PBEsol+DMFT at 600 K, paramagnetic run on Nb5N6 in P63/mcm finished: ratio of the DMFT effective mass to the band mass = 1.10, DMFT-calculated electronic heat capacity coefficient per f.u. = 11.8 mJ/(mol K²), largest DMFT instantaneous local moment m_inst along the spin quantisation axis = 1.57 Bohr magnetons, largest dynamically screened local magnetic moment along a single axis in the paramagnetic phase (DMFT) = 0.10 Bohr magnetons, band gap of the paramagnetic state from DMFT = 0.0 eV
r2SCAN run on AlCr2VS6 in R3 finished: P_s = 75.5 μC/cm², ferroelectric switching barrier (upper bound) = 258 meV/atom, upper bound on the polar well depth = 258 meV/atom, upper limit of the intrinsic coercive field = 57.6 MV/cm, energy of the nonpolar reference structure relative to the polar phase = 258 meV/atom
r²SCAN+rVV10 run on tetragonal BaAuBi in I4₁md, no. 109 finished: orbital-resolved DOS at E_F for Ba 5d (eV⁻¹ per Ba atom) = 0.095, orbital-resolved DOS at E_F for Au 5d (eV⁻¹ per Au atom) = 0.041, orbital-resolved DOS at E_F for Bi 6s (eV⁻¹ per Bi atom) = 0.007, orbital-resolved DOS at E_F for Bi 6p (eV⁻¹ per Bi atom) = 0.18
PBEsol run on Cs2SeI4 in I4/mmm, on the lattice of Cs2TeI4 (remark: without LO-TO splitting) finished: highest optical phonon frequency at Γ = 151 cm⁻¹
r²SCAN+rVV10 run on trigonal NaCdIrCl₆ in P3̄1c, no. 163 finished: principal component of the electric field gradient at the chlorine site = 17.3 ×10²¹ V/m², asymmetry parameter η of the Cl EFG tensor = 0.76, magnitude of the Cl quadrupole coupling constant = 34.1 MHz, position of the highest-frequency peak in the chlorine NQR spectrum = 18.6 MHz
HSE06 run on tetragonal Pb₂Zn₂BiSbF₂ in P4mm, no. 99 (remark: without LO-TO splitting) finished: highest optical phonon frequency at Γ = 211 cm⁻¹
PBEsol+DMFT run on TiS in P63/mmc finished: largest screened d-shell local moment in the paramagnetic phase = 0.215 Bohr magnetons, largest equal-time local magnetic moment of any d shell = 1.621 Bohr magnetons, quasiparticle mass renormalization = 1.285
r²SCAN+rVV10 run on triclinic PdSe₆Br₂ in P1̄, no. 2, for T = 600 K finished: cutoff frequency for 50% of the phonon heat transport = 29 cm⁻¹, cutoff frequency for 90% of the phonon heat transport = 93 cm⁻¹
r2SCAN run on Ti3Ni2Si3 in Cmcm finished: NN Ni–Si separation = 2.21 Å, NN Ti–Si separation = 2.56 Å
r²SCAN+rVV10 shifted to the HSE06 gap run on K3MoO(SH)S3 in Pmn21 finished: lowest photon energy with direct absorption coefficient α_dir ≥ 1 μm⁻¹ = 2.94 eV, calculated optical absorption onset relative to E_g = 0.15 eV, lowest photon energy with direct absorption coefficient α_dir ≥ 10 μm⁻¹ = 3.16 eV, linear absorption coefficient (direct transitions, 589 nm) = 0.00 per μm, limiting efficiency of a 0.5-micrometre-thick solar cell based on the direct absorption spectrum = 5.5 %
PBEsol run on tetragonal Y₂PtAu in P4/mmm, no. 123 finished: minimum optical phonon frequency ω_min at the Γ point (imaginary modes negative) = 59.91 cm⁻¹, basal-plane ρ_e-ph at room temperature = 24.24 uOhm cm, phonon resistivity ρ_ph parallel to c at room temperature = 26.13 uOhm cm, λ_ep = 0.767, mean free path of electrons at room temperature = 3.975 nm
r2SCAN run on Gd2Pd2O5 in P42/m finished: in-plane (ab) hole effective mass = 4.0 m0, m*_h,∥c = 3.6 m0
r2SCAN run on tetragonal YBi(PO₄)₂ in I4̄m2, no. 119 finished: optical permittivity ε_opt = 3.51, lattice contribution to the static dielectric constant = 10.9, optical index n = 1.87, birefringence δ = 0.117, reflectance in the transparent region below the gap = 0.093, high-frequency polarizability α_∞ = 16.4 Å³ per formula unit
r2SCAN run on MgNi3Al2 in P4/mmm finished: cell volume per atom = 12.4 A^3/atom
r2SCAN run on cubic NbIr₃ (3 1 1) surface in Pm3̄m, no. 221, 5.9 Å thick layer finished: N(E) within ~0.2 eV of E_F = 1.063 states/eV per atom
HSE06 run on VAlO3 in P21/m, (100) surface, 4.9 Å film (remark: not the ground state) finished: average distance from each atom to its closest neighbor = 1.780 Å, height difference between the highest and lowest nuclei in the film = 4.026 Å, shortest interatomic distance = 1.722 Å